{"formula": "Bi2Mg2Sr", "sg": "Fmmm, No. 69", "xc": "PBEsol+D3(BJ)", "conventional cell volume [Å³]": 571.4, "number of atoms in the cell": 20}
{"formula": "Ca2LiAsO", "sg": "P4/mmm, No. 123", "xc": "r2SCAN", "unit cell volume (Z = 1) [Å³]": 89.59}